Calculations on HfZr2Sb2 in P4/mbm with r2SCAN yield a stiffness matrix element C11 of 155 GPa, a stiffness matrix element C12 of 88.9 GPa, a stiffness matrix element C13 of 98.3 GPa, a stiffness matrix element C33 of 154 GPa, a stiffness matrix element C44 of 74.8 GPa and a stiffness matrix element C66 of 66.4 GPa.
With r2SCAN, we obtain for Al1 Au1 Y2 in Amm2, orthorhombic a stiffness matrix element C44 of 19.7 GPa, a stiffness matrix element C55 of 54.1 GPa and a stiffness matrix element C66 of 64.3 GPa.
With r²SCAN+rVV10, we obtain for Cu2 Se3 Zr1 in P21/m, monoclinic a stiffness matrix element C46 of 12.6 GPa.
Calculations on Mg1 O7 P2 V1 in C2, monoclinic with r²SCAN+U yield a stiffness matrix element C46 of 13.3 GPa.